Calculated properties

Q: What does r2SCAN+U+rVV10 give for FeTlNaCl5 (#15)?
A: The magnetic moment is 0.00 μB per formula unit.

Task: estimate the r2SCAN+SOC result for FeCrSrP2 (#119) (remark: other calculations of this phase find no net moment).
Answer: net magnetic moment 3.47 μB/formula unit

Task: estimate the LAK result for Ga2CoFe5 (#55).
Answer: total magnetic moment 14.83 μB per formula unit

Q: What does DFT (PBE) give for gamma′-Fe4C?
A: The total spin moment is 8.16 μB/formula unit.

Task: estimate the r2SCAN+U result for TiCrSbO6 (#102).
Answer: total magnetic moment 0.00 μB per formula unit

Task: estimate the r2SCAN meta-GGA result for In3Pt12Mn (#229).
Answer: total magnetic moment 4.99 μB/formula unit

Q: What does TASK give for CrSnInCl6 (#143) (remark: another spin order may be lower)?
A: The net moment is 3.00 μB/formula unit.

Task: estimate the r2SCAN+U result for TaMn2O6 (#102).
Answer: M_tot per f.u. 7.00 μ_B

Q: What does r2SCAN meta-GGA give for SmFe2Co3 (P6/mmm) (remark: 4f moments left out)?
A: The net magnetic moment is 9.62 μB/formula unit.

Task: estimate the r2SCAN+rVV10 result for SnGe6Si (#160).
Answer: total spin moment per formula unit 0.00 μB

Task: estimate the r2SCAN meta-GGA result for Mn3Rb2Te4 (#72).
Answer: magnetic moment 0.00 μB/formula unit

Q: What does r2SCAN+rVV10 give for tetragonal CsAuI3 perovskite (I4/mmm)?
A: The magnetic moment is 0.00 μB/formula unit.

Task: estimate the PBEsol+U result for Fe3InO6 (#146) (remark: another spin order may be lower).
Answer: total magnetic moment 5.0 μB per formula unit

Task: estimate the r2SCAN+rVV10 result for Zn2NaKH2Te2 (#11).
Answer: net moment 0.00 μB/formula unit

Task: estimate the DFT (PBEsol) result for Ni4Co (#71) (remark: another spin order may be lower).
Answer: magnetic moment per formula unit 4.21 μB

Task: estimate the TASK result for Ba2ScFeO6 (Fm-3m) (remark: other calculations of this phase find no net moment).
Answer: net moment 3.0 μB/formula unit

Q: What does r2SCAN meta-GGA give for InPd6V (#123)?
A: The total magnetic moment per formula unit is 0.00 μB.

Task: estimate the AM05 result for Y4VP2Se (P2/m) (remark: another spin order may be lower).
Answer: total magnetic moment 3.94 μB per formula unit

Task: estimate the r2SCAN meta-GGA result for Fe6MnSi (#200).
Answer: total spin moment 11.4 μB/formula unit

Task: estimate the PBE+D3(BJ) result for VSn2NbSe8 (P2/m) (remark: another spin order may be lower).
Answer: net magnetic moment 1.69 μB/formula unit

Q: What does r2SCAN+U give for NpO(PO4) (Pnma)?
A: The magnetic moment is 0.00 μB per formula unit.

Task: estimate the DFT (PBEsol) result for Ga4ZnMn5 (#123).
Answer: total moment μ_tot 12.15 μB per formula unit

Q: What does r2SCANh give for CuSeO4 (copper(II) selenate) (#2)?
A: The net magnetic moment is 0.00 μB/formula unit.

Task: estimate the r2SCAN meta-GGA result for MoTh2C2 (#139).
Answer: total magnetic moment 0.00 μB/formula unit